First-principles data

DFT (r2SCAN) run on VPd5Pt2 (Pbam, no. 55) finished: hull distance = 6 meV/atom, cohesion energy = 4.81 eV per atom, DOS at the Fermi level = 0.96 per eV per atom, band value of the electronic specific heat coefficient = 18.08 mJ/(mol K²), crystallographic density Dx = 13.71 g/cc, spin-orbit-corrected formation energy per atom = -0.238 eV per atom
DFT (r2SCAN) run on Y2RuRhGe2 (Pmc21) finished: hull distance = 11 meV/atom, cohesion energy = 5.54 eV per atom, DOS at the Fermi level = 0.47 per eV per atom, band value of the electronic specific heat coefficient = 6.66 mJ/(mol K²), crystallographic density Dx = 7.81 g/cc
DFT (r2SCAN) run on SrCo2Al5 (Immm, no. 71) finished: hull distance = 99 meV/atom, cohesion energy = 3.98 eV per atom, DOS at the Fermi level = 0.58 per eV per atom, band value of the electronic specific heat coefficient = 10.96 mJ/(mol K²), crystallographic density Dx = 4.04 g/cc
DFT (r2SCAN) run on Sr2CoAsN (P4/mmm, no. 123) finished: hull distance = 61 meV/atom, cohesion energy = 4.02 eV per atom, DOS at the Fermi level = 0.63 per eV per atom, band value of the electronic specific heat coefficient = 7.40 mJ/(mol K²), crystallographic density Dx = 5.03 g/cc
DFT (r2SCAN) run on ThRhGeH (P4/nmm, no. 129) finished: hull distance = 0.0 meV/atom, cohesion energy = 5.28 eV per atom, DOS at the Fermi level = 0.43 per eV per atom, band value of the electronic specific heat coefficient = 4.00 mJ/(mol K²), crystallographic density Dx = 10.54 g/cc, spin-orbit-corrected formation energy per atom = -0.882 eV per atom
DFT (r2SCAN) run on Sc2Cu6Al (P-3m1, no. 164) finished: hull distance = 74 meV/atom, cohesion energy = 4.12 eV per atom, DOS at the Fermi level = 0.44 per eV per atom, band value of the electronic specific heat coefficient = 9.36 mJ/(mol K²), crystallographic density Dx = 6.36 g/cc
DFT (r2SCAN) run on MnRh3In2 (Cmmm, no. 65) finished: hull distance = 14 meV/atom, cohesion energy = 4.58 eV per atom, DOS at the Fermi level = 0.21 per eV per atom, band value of the electronic specific heat coefficient = 2.94 mJ/(mol K²), crystallographic density Dx = 10.48 g/cc
DFT (r2SCAN) run on NiRhIr4 (P4/mmm, no. 123) finished: hull distance = 30 meV/atom, cohesion energy = 6.42 eV per atom, DOS at the Fermi level = 0.96 per eV per atom, band value of the electronic specific heat coefficient = 13.50 mJ/(mol K²), crystallographic density Dx = 19.02 g/cc, spin-orbit-corrected formation energy per atom = -0.001 eV per atom
DFT (r2SCAN) run on Y2ScZr3N6 (C2/m, no. 12) finished: hull distance = 21 meV/atom, cohesion energy = 6.84 eV per atom, DOS at the Fermi level = 0.24 per eV per atom, band value of the electronic specific heat coefficient = 7.0 mJ/(mol K²), crystallographic density Dx = 6.33 g/cc
DFT (r2SCAN) run on NbFeRh14 (P4/mmm, no. 123) finished: hull distance = 31 meV/atom, cohesion energy = 5.60 eV per atom, DOS at the Fermi level = 1.08 per eV per atom, band value of the electronic specific heat coefficient = 40.5 mJ/(mol K²), crystallographic density Dx = 11.89 g/cc
DFT (r2SCAN) run on Sr2CaGa2Ge2 (Immm, no. 71) finished: hull distance = 27 meV/atom, cohesion energy = 3.40 eV per atom, DOS at the Fermi level = 0.27 per eV per atom, band value of the electronic specific heat coefficient = 4.41 mJ/(mol K²), crystallographic density Dx = 4.48 g/cc
DFT (r2SCAN) run on BaYPd2In4 (Amm2, no. 38) finished: hull distance = 76 meV/atom, cohesion energy = 3.65 eV per atom, DOS at the Fermi level = 0.43 per eV per atom, band value of the electronic specific heat coefficient = 8.08 mJ/(mol K²), crystallographic density Dx = 7.72 g/cc
DFT (r2SCAN) run on Ti4MoC5 (R-3m, no. 166) finished: hull distance = 48 meV/atom, cohesion energy = 7.04 eV per atom, DOS at the Fermi level = 0.21 per eV per atom, band value of the electronic specific heat coefficient = 5.0 mJ/(mol K²), crystallographic density Dx = 5.68 g/cc
DFT (r2SCAN) run on Y2Au4GaAl3 (P-4m2) finished: hull distance = 9 meV/atom, cohesion energy = 4.31 eV per atom, DOS at the Fermi level = 0.40 per eV per atom, band value of the electronic specific heat coefficient = 9.4 mJ/(mol K²), crystallographic density Dx = 9.52 g/cc, spin-orbit-corrected formation energy per atom = -0.785 eV per atom
DFT (r2SCAN) run on LaPd5Sn2 (Immm, no. 71) finished: hull distance = 104 meV/atom, cohesion energy = 4.49 eV per atom, DOS at the Fermi level = 0.60 per eV per atom, band value of the electronic specific heat coefficient = 11.28 mJ/(mol K²), crystallographic density Dx = 9.52 g/cc, spin-orbit-corrected formation energy per atom = -0.620 eV per atom
DFT (r2SCAN) run on Ti2RhPd (I4/mmm, no. 139) finished: hull distance = 43 meV/atom, cohesion energy = 5.38 eV per atom, DOS at the Fermi level = 0.87 per eV per atom, band value of the electronic specific heat coefficient = 8.24 mJ/(mol K²), crystallographic density Dx = 8.40 g/cc
DFT (r2SCAN) run on MgRhGe (P4/nmm, no. 129) finished: hull distance = 32 meV/atom, cohesion energy = 4.25 eV per atom, DOS at the Fermi level = 0.40 per eV per atom, band value of the electronic specific heat coefficient = 2.82 mJ/(mol K²), crystallographic density Dx = 6.53 g/cc
DFT (r2SCAN) run on Zr4Ta2In3N3 (C2/c) finished: hull distance = 94 meV/atom, cohesion energy = 6.02 eV per atom, DOS at the Fermi level = 0.38 per eV per atom, band value of the electronic specific heat coefficient = 10.8 mJ/(mol K²), crystallographic density Dx = 9.30 g/cc, spin-orbit-corrected formation energy per atom = -1.001 eV per atom
DFT (r2SCAN) run on cubic LaMn7O12 finished: hull distance = 5 meV/atom, cohesion energy = 5.35 eV per atom, DOS at the Fermi level = 0.15 per eV per atom, band value of the electronic specific heat coefficient = 7.4 mJ/(mol K²), crystallographic density Dx = 5.73 g/cc
DFT (r2SCAN) run on CoPt3 (P4/mmm) finished: hull distance = 23 meV/atom, cohesion energy = 5.55 eV per atom, DOS at the Fermi level = 0.77 per eV per atom, band value of the electronic specific heat coefficient = 7.20 mJ/(mol K²), crystallographic density Dx = 18.67 g/cc, spin-orbit-corrected formation energy per atom = -0.099 eV per atom
DFT (r2SCAN) run on ScGeO (P4/nmm, no. 129) finished: hull distance = 88 meV/atom, cohesion energy = 5.84 eV per atom, DOS at the Fermi level = 0.18 per eV per atom, band value of the electronic specific heat coefficient = 1.26 mJ/(mol K²), crystallographic density Dx = 4.73 g/cc
DFT (r2SCAN) run on Cu2Al (I4/mmm) finished: hull distance = 12 meV/atom, cohesion energy = 4.01 eV per atom, DOS at the Fermi level = 0.22 per eV per atom, band value of the electronic specific heat coefficient = 1.53 mJ/(mol K²), crystallographic density Dx = 6.93 g/cc
r2SCAN+rVV10 run on SrMnSb2 (P4/nmm, no. 129) finished: hull distance = 0.0 meV/atom, cohesion energy = 3.51 eV per atom, DOS at the Fermi level = 0.15 per eV per atom, band value of the electronic specific heat coefficient = 1.40 mJ/(mol K²), crystallographic density Dx = 5.75 g/cc, spin-orbit-corrected formation energy per atom = -0.762 eV per atom
DFT (r2SCAN) run on RhGa2 (Cmcm, no. 63) finished: hull distance = 13 meV/atom, cohesion energy = 4.27 eV per atom, DOS at the Fermi level = 0.31 per eV per atom, band value of the electronic specific heat coefficient = 2.19 mJ/(mol K²), crystallographic density Dx = 8.86 g/cc